| crystal | symmetry | theory | result |
|---|---|---|---|
| TiTe | P63/mmc | r²SCAN | cell volume (4 atoms) 92.72 Å³ |
| Co$_3$Cr$_3$Ta$_6$C$_2$ | Imm2 | r²SCAN | cell volume V 742.0 Å³; number of atoms in the cell 56; volume per atom 13.25 Å³ |
| MoNi3Ga2 | P4/mmm | r²SCAN | unit cell volume (Z = 1) 73.35 Å³ |
| GeSi$_3$ | R3m | PET-OMAD-S (machine-learned potential) | conventional cell volume (hexagonal axes) 247.2 Å³; number of formula units Z 3 |
| ZrSc$_2$O$_5$ | C2/c | r²SCAN | volume of the unit cell (128 atoms) 1510 Å³ |
| V$_2$Ni | Fm-3m | r²SCAN | unit cell volume (12 atoms) 170.7 Å³ |
| TiHfSrBaO$_6$ | Pmmm | PBEsol | unit cell volume 131.2 Å³; number of formula units Z 1; volume per atom 13.12 Å³ |
| CeCrF6 | P312 | r²SCAN+U | unit-cell volume (8 atoms) 120.4 Å³; volume per atom 15.05 Å³ |
| Ti2TaO2N | Pm | r²SCAN | volume of the unit cell 127.2 Å³; number of formula units Z 2; volume per atom 10.60 Å³ |
| FrBrF$_2$ | R-3m | r²SCAN | unit cell volume (hexagonal axes) 394.4 Å³; number of atoms in the cell 12 |
| bcc iron | - | PET-OMat-S (machine-learned potential) | unit cell volume 22.78 Å³; number of atoms in the cell 2 |
| TaSi2 | I4/mmm | PET-OMAD-S (machine-learned potential) | unit cell volume 86.45 Å³; number of atoms in the cell 6 |
| Al$_8$AgCuNi$_2$Pt$_4$ | Imm2 | PBE | cell volume V 452.4 Å³; number of atoms in the cell 32 |
| K3VSe4 | Pnma | r²SCAN+rVV10 | cell volume (Z = 4) 963.2 Å³ |
| Ta$_2$ScYO$_8$ | P2 | r²SCAN | unit cell volume (12 atoms) 146.8 Å³; volume per atom 12.24 Å³ |
| TaCa$_2$ScO$_6$ | P4/mmm | MACE-MPA-0 (machine-learned potential) | volume of the unit cell (10 atoms) 132.1 Å³ |
| WTi | Imma | PBEsol | cell volume (Z = 4) 126.1 Å³ |
| Ba3Zr2O5(O2)2 | Cmce | r²SCAN+rVV10 | cell volume V 817.6 Å³; number of formula units Z 4 |
| FeCo | Cmmm | PET-OMat-S (machine-learned potential) | cell volume V 45.57 Å³; number of atoms in the cell 4 |
| WBO$_3$ | C2/c | r²SCAN | unit cell volume 344.4 Å³; number of atoms in the cell 40 |
| Al$_3$GaZn$_2$Ta$_6$ | C2 | SevenNet-0 (machine-learned potential) | cell volume 396.4 Å³; number of formula units Z 2 |
| Ag$_4$Au$_3$Mg$_2$ | C2/m | PBEsol | unit-cell volume 304.0 Å³; number of formula units Z 2; volume per atom 16.89 Å³ |
| beta-cristobalite silica | I-42d | HSE06 | unit-cell volume 185.9 Å³; number of atoms in the cell 12 |
| CaEuF4 | I41/amd | r²SCAN | cell volume 356.6 Å³; number of formula units Z 4 |
| GaIn$_3$S$_6$ | P1 | HSE06 | unit cell volume 260.7 Å³; number of formula units Z 1; volume per atom 26.07 Å³ |
| LaAlO | P4/nmm | MACE-MPA-0 (machine-learned potential) | unit-cell volume 133.0 Å³; number of atoms in the cell 6 |
| spinel Cr$_2$CuSe$_4$ | - | PET-OMat-S (machine-learned potential) | unit-cell volume (Z = 8) 1123 Å³ |
| W2MoCrN4 | P-62m | PET-OMat-S (machine-learned potential) | cell volume (24 atoms) 232.9 Å³ |
| CrAl5 | R-3c | PBE | cell volume V (hexagonal axes) 532.0 Å³; number of atoms in the cell 36 |
| Au2GaAlS4 | I-4 | PBE | unit-cell volume 344.2 Å³; number of atoms in the cell 16; volume per atom 21.52 Å³ |
| Sn$_2$O | P-3m1 | LDA | unit cell volume 55.11 Å³; number of atoms in the cell 3 |
| ZrLiSe$_2$ | I4$_1$/amd | r²SCAN | unit cell volume (16 atoms) 318.9 Å³ |